Q: What does HSE06 give for ZnSnP14 [Pnma]?
A: The magnetization M is 0.00 μ_B/atom.

Task: estimate the r²SCAN+rVV10 with HSE06 band edges result for Cl vacancy in RbCdCl3 [Pnma] (site 4c at 0.33 0.25 0.5).
Answer: ZPL (h⁺ capture at q = -1) 3.29 eV, relaxation energy E$_{rel}$ (hole capture, initial charge -1) 1.32 eV, avg. phonon energy (h⁺ capture at q = -1) 18 meV, HR factor S, lower limit (h⁺ capture, charge state -1) 71.8, classical barrier height E$_b$ for nonradiative h⁺ capture at q = -1 0.73 eV and E$_{em}$ (radiative h⁺ capture, initial charge -1) 1.97 eV